compound, space group, functional, hole Fröhlich polaron binding energy [meV], electron Fröhlich polaron binding energy [meV]
hexagonal CdTe, "P6422, No. 181", r2SCAN, 11, 5